Q: What does DFT-r2SCAN give for Mg₃ZnGa₄ in C2/m?
A: The absorption of a small sphere in water (400 to 700 nm) is 7.3 μm²/μm³ and the absorption of a small sphere in water (700 to 1350 nm) is 2.7 μm²/μm³.

Q: What does r²SCAN+rVV10 with HSE06 band edges give for a tetragonal BaTiO₃(110)/GaAs(110) stack?
A: The valence offset (film less substrate) is -3.26 eV and the conduction offset (film less substrate) is -1.28 eV.

Q: What does r²SCAN+rVV10 give for CsRbSn₂Sb₂ in P3m1?
A: The energy above hull is 0.0 meV/atom, the cohesive energy is 2.80 eV/atom, the density is 4.91 g/cm³ and the formation energy with spin-orbit coupling is -0.441 eV/atom.

Task: estimate the r²SCAN+rVV10 result for KSn₃As₃ in Pnma.
Answer: energy above hull 0.0 meV/atom, cohesive energy 3.25 eV/atom, density 5.08 g/cm³ and formation energy with spin-orbit coupling -0.319 eV/atom

Q: What does G0W0@r²SCAN give for Ba₂HfO₄ in I4/mmm?
A: The complexity factor of the holes by G0W0 is 4.3, the hole mass by G0W0, in the lightest direction is 0.88 mₑ, the hole mass by G0W0, in the heaviest direction is 2.70 mₑ, the assured complexity factor of the holes by G0W0 is 4.3 and the assured density-of-states mass of the holes by G0W0 is 4.19 mₑ.

Q: What does r²SCAN with HSE06 band edges give for the Ga_{Al} defect in GaAlF₆ in R3̄ (at the defect's most favorable μ limit)?
A: The formation energy with Fermi level at valence band top (charge 0) is 0.18 eV and the formation energy with Fermi level at valence band top (charge -2) is 18.85 eV.

Task: estimate the r²SCAN+rVV10 with HSE06 band edges result for a KO(110)/YScO₃(001) stack.
Answer: valence offset (film less substrate) 0.22 eV and conduction offset (film less substrate) -1.84 eV

Q: What does r²SCAN+rVV10 with HSE06 band edges give for Ia-3 Gd2O3(110) on P21/c Sr2B2O5(001) (remark: 4f levels left out)?
A: The valence offset (film less substrate) is 0.34 eV and the conduction offset (film less substrate) is -0.43 eV.